First-principles data

Sc3Tl (space group Pm-3m) by DFT (LDA) => cell volume (4 atoms) 84.85 Å³, volume per atom 21.21 Å³
RuYF6 (space group R-3m) by SevenNet-0 (machine-learned potential) => cell volume (hexagonal axes, Z = 3) 285.4 Å³, volume per atom 11.89 Å³
ZnIn2SiN4 (space group I-42m) by DFT-HSE06 => cell volume (16 atoms) 203.2 Å³
K7Mg7H8F13 (space group P-4m2) by DFT-r2SCAN => cell volume 441.3 Å³, number of formula units Z 1, volume per atom 12.61 Å³
YSc2GaC (space group P4/mmm) by SevenNet-l3i5 (machine-learned potential) => cell volume 98.35 Å³, number of atoms in the cell 5
K2Ti2O5·2H2O (space group C2/m) by r²SCAN+rVV10 => cell volume (30 atoms) 353.1 Å³
ordered Cd0.5Mg0.5S0.5Se0.5 (space group P3m1) by vdW-DF => cell volume 219.9 Å³, number of atoms in the cell 8
1T-NiTe2 (space group P-3m1) by vdW-DF3-opt2 => cell volume 67.56 Å³, number of atoms in the cell 3, volume per atom 22.52 Å³